Compound  Space group  Theory  Remark  Result
trigonal TiMoN  P3m1, No. 156  TPSS  -  unit cell volume 36.64 Å³; number of formula units Z 1
TiO2(B)  -  DFT (PBEsol)  -  unit cell volume 284.3 Å³; number of atoms in the cell 24; volume per atom 11.84 Å³
monoclinic VO2  C2/m, No. 12  DFT (PBEsol)  -  unit cell volume 181.8 Å³; number of formula units Z 6
rhombohedral Ca2N  R-3m, No. 166  MACE-MPA-0 (machine-learned potential)  -  unit cell volume (hexagonal axes, 9 atoms) 211.4 Å³
monoclinic Bi2HgS4  C2/m, No. 12  DFT (r2SCAN)  -  unit cell volume 416.2 Å³; number of atoms in the cell 14; volume per atom 29.73 Å³
monoclinic K2PdZn2Cl8  C2/m, No. 12  DFT (PBEsol)  -  unit cell volume 734.1 Å³; number of formula units Z 2
orthorhombic CoRh2Ni3Al6  Pmm2, No. 25  SevenNet-0 (machine-learned potential)  -  unit cell volume 150.9 Å³; number of atoms in the cell 12
CaMgAgZn  F-43m  DFT (r2SCAN)  -  unit cell volume 339.4 Å³; number of formula units Z 4
orthorhombic LaYCo  Immm, No. 71  DFT (PBEsol)  -  unit cell volume 295.3 Å³; number of formula units Z 4
CuTa3O8  P21/c  DFT (r2SCAN)  -  unit cell volume 557.8 Å³; number of atoms in the cell 48
orthorhombic ZrNb2Pt  Ama2, No. 40  r2SCAN-L  -  unit cell volume (16 atoms) 292.8 Å³; volume per atom 18.30 Å³
TaCuSe2  P63mc  hybrid DFT (HSE06)  -  unit cell volume 149.3 Å³; number of formula units Z 2
Pr2RuOsP2O2  P-4m2  DFT (r2SCAN)  -  unit cell volume 137.0 Å³; number of formula units Z 1
monoclinic Zn5HgO6  C2/m, No. 12  hybrid DFT (HSE06)  -  unit cell volume (Z = 2) 253.5 Å³; volume per atom 10.56 Å³
cubic Ca3Mn4Ge4  I-43m, No. 217  DFT (PBE)  -  unit cell volume (22 atoms) 419.3 Å³; volume per atom 19.06 Å³
cubic Na2WO4  -  PET-OMATPES (a learned potential that was trained on r2SCAN), at its own relaxed structure and not DFT's  -  unit cell volume (Z = 8) 748.2 Å³
cubic Ba2ZrSnO6  Fm-3m, No. 225  SevenNet-l3i5 (machine-learned potential)  -  unit cell volume (Z = 4) 600.1 Å³
monoclinic Sr2LaTaO6  P2_1/c, No. 14  DFT (r2SCAN)  -  unit cell volume (20 atoms) 301.2 Å³
orthorhombic La2Cu2AlInGa4  Pmm2, No. 25  DFT (r2SCAN)  -  unit cell volume 198.9 Å³; number of formula units Z 1
SrGe2  P-3m1  B3LYP  -  unit cell volume (Z = 1) 79.83 Å³
elpasolite Cs2NaYBr6  -  WC  -  unit cell volume (Z = 4) 1423 Å³
orthorhombic AlB3N4  Pmm2, No. 25  GFN1-xTB (tight binding)  doubtful: it relaxed to a cell whose proportions differ from the given one's by over 8%  unit cell volume 92.13 Å³; number of atoms in the cell 8; volume per atom 11.52 Å³
C8H10N2O2  P21  r2SCAN+rVV10  -  unit cell volume 386.8 Å³; number of formula units Z 2; volume per atom 8.790 Å³
zinc-blende YN  -  DFT (PBE)  -  unit cell volume (Z = 4) 146.9 Å³
HgZn6S7  R3m  PET-MAD-S 1.6 (machine-learned potential)  -  unit cell volume (hexagonal axes, 42 atoms) 857.1 Å³
monoclinic V4Cu5O12  C2/c, No. 15  MACE-MPA-0 (machine-learned potential)  -  unit cell volume (Z = 4) 917.9 Å³; volume per atom 10.93 Å³
K4Si23  Pm-3n  r2SCAN+D3  -  unit cell volume (Z = 2) 1075 Å³; volume per atom 19.90 Å³
trigonal MoPt3Si5  P3m1, No. 156  r2SCAN+rVV10  -  unit cell volume (Z = 1) 145.2 Å³
monoclinic Tl2H4AsPO8  C2, No. 5  MACE-MPA-0 (machine-learned potential)  -  unit cell volume (32 atoms) 472.9 Å³
orthorhombic Ag2TeO3  Pma2, No. 28  r2SCAN+D3(BJ)  -  unit cell volume (Z = 2) 174.6 Å³
tetragonal MgTaNi14  P4/mmm, No. 123  DFT (r2SCAN)  -  unit cell volume 179.2 Å³; number of atoms in the cell 16
monoclinic In2HfI2Br4  C2/m, No. 12  r2SCAN+rVV10  -  unit cell volume (Z = 2) 611.8 Å³